Formula & Space group & Functional & Remark & Total spin moment [μB/formula unit] \\
\hline
LiCaAuSn & F-43m & r2SCAN & - & 0.00 \\
Ba$_{2}$PbO$_{3}$ & P2$_{1}$3 & r2SCAN & - & 0.00 \\
Sc$_{4}$In$_{2}$O$_{9}$ & P-3c1 & r2SCAN & - & 0.00 \\
YOsGe$_{3}$ & I4mm & LDA & - & 0.00 \\
BiRu2Mo4Se8 & P-1 & r2SCAN+rVV10 & the magnetic order is undecided & 0.39 \\
Mo9Si & I41/a & r2SCAN & - & 0.00 \\
LaRe$_{3}$B$_{2}$ & P6/mmm & PBE & - & 0.00 \\
L12 CrPd$_{3}$ & Pm-3m & HSE06 & not the ground state & 3.49 \\
VSn2 & I4/mcm & r2SCAN & - & 0.00 \\
HgP4 & R-3m & HSE06+D3 & - & 0.00 \\
CaCo2AsP & I4mm & HSE06 & - & 1.75 \\
GdNbO4 & C2/c & r2SCAN & - & 0.00 \\
Zr$_{3}$CON & Imm2 & PBE & - & 0.00 \\
Ni3SO6 & R3 & PBEsol & another spin order may be lower & 2.0 \\
Cs$_{2}$SrTa$_{2}$O$_{7}$ & P-1 & r2SCAN & - & 0.00 \\
cubic Cu$_{3}$N & - & r2SCAN & - & 0.00 \\
chalcopyrite MgSiSb$_{2}$ & - & r2SCAN+rVV10 & - & 0.00 \\
Zr$_{3}$MoN$_{6}$ & Ibca & r2SCAN & - & 0.00 \\
Lu$_{3}$Y$_{2}$Pt$_{2}$Sn & I-42m & r2SCAN & - & 0.33 \\
Co6InGa5 & P-3m1 & r2SCAN & - & 0.00 \\
Cs$_{2}$(PF$_{6}$)I & P312 & r2SCANh & - & 0.00 \\
Y$_{3}$CuO$_{6}$ & P-1 & r2SCAN+U & - & 0.00 \\
Rb$_{2}$NaCaF$_{6}$ & Fm-3m & r2SCAN & - & 1.0 \\
PuAl & P4/mmm & WC & another spin order may be lower & 5.21 \\
Li$_{2}$C$_{2}$O$_{4}$ & P2$_{1}$/c & r2SCAN+rVV10 & - & 0.00 \\
Ba$_{2}$AgS$_{2}$Br$_{2}$ & I4/mmm & r2SCAN+rVV10 & - & 0.00 \\
FeCo4 & I4/m & r2SCAN & - & 10.54 \\
Zn$_{2}$TiTe$_{4}$ & P-3m1 & r2SCAN+rVV10 & the magnetic order is undecided & 0.00 \\
BiRuO$_{4}$ & P2$_{1}$ & r2SCAN+rVV10 & - & 0.00 \\
AgCu2Ga3O6 & C2/m & HSE06 & - & 0.00 \\
ZrTi$_{2}$C & P3m1 & r2SCAN & - & 0.00 \\
Mn$_{2}$FeRh$_{4}$Sb & I4$_{1}$/amd & r2SCAN & - & 14.93 \\